DFT results

| compound | space group | system | functional | wavenumber below which modes carry 50% of the heat in a polycrystal with 100 nm grains [cm^-1] | wavenumber below which modes carry 90% of the heat in a polycrystal with 100 nm grains [cm^-1] |
|---|---|---|---|---|---|
| Sr5As2OSe | Cmc21 | at a temperature of 300 K | r²SCAN+rVV10 | 51 | 169 |
| 6H-CdI2 | P-3m1 | at a temperature of 300 K | r²SCAN+rVV10 | 34 | 69 |